At the r²SCAN level, the potassium sodium gold arsenide KNa3Au2As2 in Pm, No. 6 shows a formation energy relative to the convex hull of 26 meV per atom, a cohesive energy of the solid of 2.66 eV atom⁻¹, a D_calc of 5.55 g cm⁻³ and a formation energy per atom including spin-orbit coupling of -0.572 eV atom⁻¹. According to r²SCAN+U+rVV10, the manganese iron chloride MnFe2Cl8 in C2/m, No. 12 has a formation energy relative to the convex hull of 52 meV per atom and a D_calc of 2.65 g cm⁻³. At the r²SCAN level, Ba2YCu2F11 in P32 shows a formation energy relative to the convex hull of 56 meV per atom, a cohesive energy of the solid of 4.96 eV atom⁻¹ and a D_calc of 5.02 g cm⁻³. According to r²SCAN+rVV10, Hf1 K2 O6 Sb2 in P-3m1, No. 164 has a formation energy relative to the convex hull of 46 meV per atom, a cohesive energy of the solid of 5.08 eV atom⁻¹, a D_calc of 4.84 g cm⁻³ and a formation energy per atom including spin-orbit coupling of -2.235 eV atom⁻¹. According to r²SCAN, the calcium nickel nitride Ca2NiN2 in I4/mmm, No. 139 has a formation energy relative to the convex hull of 0.0 meV per atom, a cohesive energy of the solid of 4.53 eV atom⁻¹ and a D_calc of 3.63 g cm⁻³. At the r²SCAN+rVV10 level, CsKGeSe2S in C2/m shows a formation energy relative to the convex hull of 5 meV per atom, a cohesive energy of the solid of 3.44 eV atom⁻¹ and a D_calc of 3.67 g cm⁻³. At the r²SCAN+U level, Zn2NiAsO6 in C2/c shows a formation energy relative to the convex hull of 18 meV per atom and a D_calc of 5.83 g cm⁻³. At the r²SCAN+rVV10 level, the barium gadolinium aluminum telluride Ba2GdAlTe5 in P-1, No. 2 shows a formation energy relative to the convex hull of 0.0 meV per atom, a cohesive energy of the solid of 4.37 eV atom⁻¹, a D_calc of 5.68 g cm⁻³ and a formation energy per atom including spin-orbit coupling of -1.586 eV atom⁻¹. At the r²SCAN+rVV10 level, C14H10Cl2N4 in C2/c, No. 15 shows a formation energy relative to the convex hull of 366 meV per atom, a cohesive energy of the solid of 5.06 eV atom⁻¹ and a D_calc of 1.60 g cm⁻³. At the r²SCAN+rVV10 level, the rubidium palladium gold chloride RbPdAuCl6 in Cm, No. 8 shows a formation energy relative to the convex hull of 69 meV per atom, a cohesive energy of the solid of 2.84 eV atom⁻¹, a D_calc of 4.11 g cm⁻³ and a formation energy per atom including spin-orbit coupling of -0.964 eV atom⁻¹. At the r²SCAN+U level, SrAg2FeF8 in P2/m shows a formation energy relative to the convex hull of 59 meV per atom and a D_calc of 4.95 g cm⁻³. At the r²SCAN+rVV10 level, the strontium tin telluride SrSnTe2 in R-3m, No. 166 shows a formation energy relative to the convex hull of 60 meV per atom, a cohesive energy of the solid of 3.71 eV atom⁻¹, a D_calc of 5.50 g cm⁻³ and a formation energy per atom including spin-orbit coupling of -1.089 eV atom⁻¹. At the r²SCAN level, gallium(III) arsenate in I4_1md, No. 109 shows a formation energy relative to the convex hull of 54 meV per atom, a cohesive energy of the solid of 4.44 eV atom⁻¹ and a D_calc of 6.05 g cm⁻³. In experiments on GaAsO4 (hexagonal, P3121), the density is 4.2 g/cm³. According to r²SCAN, F1 S1 Sm1 in P4/nmm, No. 129 (remark: 4f levels left out) has a formation energy relative to the convex hull of 0.0 meV per atom and a D_calc of 6.47 g cm⁻³. Experiment gives F1 S1 Sm1 (P4/nmm) a density of 6.49 g/cm³ (tetragonal PbFCl type, X-ray density). At the r²SCAN+rVV10 level, C4H9N3O6 in P1, No. 1 shows a formation energy relative to the convex hull of 282 meV per atom, a cohesive energy of the solid of 4.36 eV atom⁻¹ and a D_calc of 1.64 g cm⁻³. At the r²SCAN+U level, the cerium nickel fluoride CeNi2F8 in C2/m, No. 12 shows a formation energy relative to the convex hull of 221 meV per atom and a D_calc of 5.88 g cm⁻³.